Computed values

* BaCeBS₄ (P2₁/m, No. 11): DFT (r2SCAN) electron density of states mass 30 m_e, effective density of conduction states at 300 K 4.1e+21 per cm³, distance to the next conduction band of its spin 0.01 eV, hole density of states mass 26 m_e, effective density of valence states at 300 K 3.3e+21 per cm³, distance to the next valence band of its spin 0.02 eV
* CsRb₂SbSe₄ (I-4, No. 82): r2SCAN+rVV10 electron density of states mass 1.1 m_e, effective density of conduction states at 300 K 2.9e+19 per cm³, distance to the next conduction band 1.62 eV, hole mass 2.2 m_e, hole density of states mass 5.2 m_e, effective density of valence states at 300 K 3e+20 per cm³
* CsAgCu2Br4 (I222): r2SCAN+rVV10 electron density of states mass 0.49 m_e, effective density of conduction states at 300 K 8.5e+18 per cm³, distance to the next conduction band 1.28 eV, hole mass 2.0 m_e, hole density of states mass 2.0 m_e, effective density of valence states at 300 K 6.9e+19 per cm³
* SrCa₂CoF₈ (P2/m, No. 10): r2SCAN+U electron density of states mass 28 m_e, effective density of conduction states at 300 K 3.7e+21 per cm³, distance to the next conduction band of its spin 0.29 eV, hole density of states mass 28 m_e, effective density of valence states at 300 K 3.7e+21 per cm³, distance to the next valence band of its spin 0.02 eV
* Rb₄Mg₃H₁₀ (Cmce, No. 64): DFT (r2SCAN) electron density of states mass 0.90 m_e, effective density of conduction states at 300 K 2.1e+19 per cm³, distance to the next conduction band 0.32 eV, hole mass 2.2 m_e, hole density of states mass 3.2 m_e, effective density of valence states at 300 K 1.4e+20 per cm³
* KTlTeSe₄ (Cm, No. 8): r2SCAN+rVV10 electron density of states mass 0.64 m_e, effective density of conduction states at 300 K 1.3e+19 per cm³, distance to the next conduction band 0.92 eV, hole mass 0.73 m_e, hole density of states mass 2.2 m_e, effective density of valence states at 300 K 8.4e+19 per cm³
* α-CoV₂O₆: r2SCAN+U electron density of states mass 13 m_e, effective density of conduction states at 300 K 1.1e+21 per cm³, distance to the next conduction band of its spin 0.00 eV, hole mass 14 m_e, hole density of states mass 15 m_e, effective density of valence states at 300 K 1.5e+21 per cm³
* Cs₂RbMnO₄ (Imm2, No. 44): r2SCAN+U electron density of states mass 8.8 m_e, effective density of conduction states at 300 K 6.6e+20 per cm³, distance to the next conduction band of its spin 0.06 eV, distance to the conduction bottom of the other spin 0.38 eV, hole mass 9.8 m_e, hole density of states mass 8.6 m_e
* K₃Mn₂Cl₂F₅ (I4/mmm, No. 139): r2SCAN+U electron density of states mass 0.50 m_e, effective density of conduction states at 300 K 8.9e+18 per cm³, distance to the next conduction band of its spin 0.85 eV, hole mass 13 m_e, hole density of states mass 13 m_e, effective density of valence states at 300 K 1.2e+21 per cm³
* Ra₂CuScO₄ (P4/mmm, No. 123): DFT (r2SCAN) electron density of states mass 4.3 m_e, effective density of conduction states at 300 K 2.2e+20 per cm³, distance to the next conduction band 0.00 eV, hole mass 4.0 m_e, hole density of states mass 10 m_e, effective density of valence states at 300 K 8.3e+20 per cm³
* K₂Be₂Si₆O₁₅ (Cmc2₁, No. 36): DFT (r2SCAN) electron density of states mass 0.54 m_e, effective density of conduction states at 300 K 1e+19 per cm³, distance to the next conduction band 0.98 eV, hole mass 4.6 m_e, hole density of states mass 4.3 m_e, effective density of valence states at 300 K 2.3e+20 per cm³
* NaCd₂AlF₈ (Cmmm, No. 65): DFT (r2SCAN) electron density of states mass 0.55 m_e, effective density of conduction states at 300 K 1e+19 per cm³, distance to the next conduction band 3.16 eV, hole mass 5.2 m_e, hole density of states mass 13 m_e, effective density of valence states at 300 K 1.2e+21 per cm³
* AgPS₂ (C2/c, No. 15): DFT (r2SCAN) electron density of states mass 2.6 m_e, effective density of conduction states at 300 K 1.1e+20 per cm³, distance to the next conduction band 0.11 eV, hole mass 1.2 m_e, hole density of states mass 1.2 m_e, effective density of valence states at 300 K 3.2e+19 per cm³
* C₂H₅CuO₄P (P2₁/c, No. 14): r2SCAN+rVV10 electron density of states mass 17 m_e, effective density of conduction states at 300 K 1.8e+21 per cm³, distance to the next conduction band of its spin 0.04 eV, hole mass 15 m_e, hole mass within layers 11 m_e, hole density of states mass 14 m_e
* K₈Cr₄UO₁₈(NO₃)₂ (P-1, No. 2): DFT (r2SCAN) electron density of states mass 24 m_e, effective density of conduction states at 300 K 3e+21 per cm³, distance to the next conduction band 0.10 eV, hole density of states mass 26 m_e, effective density of valence states at 300 K 3.3e+21 per cm³, distance to the next valence band 0.00 eV
* Sr2Bi2Se5 (P-3m1): r2SCAN+rVV10 electron density of states mass 0.33 m_e, effective density of conduction states at 300 K 4.7e+18 per cm³, distance to the next conduction band 0.07 eV, hole mass 0.83 m_e, hole density of states mass 0.90 m_e, effective density of valence states at 300 K 2.2e+19 per cm³